Calculated properties

We ran DFT-r2SCAN on Ti6NbIn3 in P21/m and found that its states at the Fermi level per eV per atom of its element (Ti 3d) is 0.82, its states at the Fermi level per eV per atom of its element (Nb 4d) is 0.50, its states at the Fermi level per eV per atom of its element (In 5s) is 0.009 and its states at the Fermi level per eV per atom of its element (In 5p) is 0.17. When Nb₅Si₃B in P6₃/mcm, #193 is calculated with DFT-r2SCAN, the states at the Fermi level per eV per atom of its element (Nb 4d) is 0.70, the states at the Fermi level per eV per atom of its element (Si 3p) is 0.098 and the states at the Fermi level per eV per atom of its element (B 2p) is 0.13. When MgCo₂Ge in Fm3̄m, #225 is calculated with DFT-r2SCAN, the states at the Fermi level per eV per atom of its element (Co 3d) is 0.29, the states at the Fermi level per eV per atom of its element (Ge 4s) is 0.015 and the states at the Fermi level per eV per atom of its element (Ge 4p) is 0.13. When β-ThNi₂P₂ is calculated with DFT-r2SCAN, the states at the Fermi level per eV per atom of its element (Th 6d) is 0.18, the states at the Fermi level per eV per atom of its element (Th 5f) is 0.25, the states at the Fermi level per eV per atom of its element (Ni 3d) is 0.49 and the states at the Fermi level per eV per atom of its element (P 3p) is 0.28. When La₄NiRh in P2₁/m, #11 is calculated with DFT-r2SCAN, the states at the Fermi level per eV per atom of its element (La 5d) is 1.15, the states at the Fermi level per eV per atom of its element (La 4f) is 0.11, the states at the Fermi level per eV per atom of its element (Ni 3d) is 0.33 and the states at the Fermi level per eV per atom of its element (Rh 4d) is 0.29. We ran DFT-r2SCAN on Y5Ir4Pd in P4/mmm and found that its states at the Fermi level per eV per atom of its element (Y 4d) is 0.25, its states at the Fermi level per eV per atom of its element (Ir 5d) is 0.32 and its states at the Fermi level per eV per atom of its element (Pd 4d) is 0.14. When SrCuGa4 in Cmcm is calculated with DFT-r2SCAN, the states at the Fermi level per eV per atom of its element (Sr 4d) is 0.27, the states at the Fermi level per eV per atom of its element (Cu 3d) is 0.082, the states at the Fermi level per eV per atom of its element (Ga 4s) is 0.073 and the states at the Fermi level per eV per atom of its element (Ga 4p) is 0.23. When Ba₂LaRh₄Sb₃ in P4̄m2, #115 is calculated with DFT-r2SCAN, the states at the Fermi level per eV per atom of its element (Ba 5d) is 0.50, the states at the Fermi level per eV per atom of its element (La 5d) is 0.30, the states at the Fermi level per eV per atom of its element (La 4f) is 0.048, the states at the Fermi level per eV per atom of its element (Rh 4d) is 0.57, the states at the Fermi level per eV per atom of its element (Sb 5s) is 0.023 and the states at the Fermi level per eV per atom of its element (Sb 5p) is 0.46.